Formula, Space group, Method, DOS near E_F (about ±0.2 eV) [states/eV per atom], Mean carrier speed at the Fermi energy [10⁵ m/s]
orthorhombic Mo-Rh-Al compound Mo2RhAl, "Pmmm, No. 47", MS-PBEl, 0.548, 4.529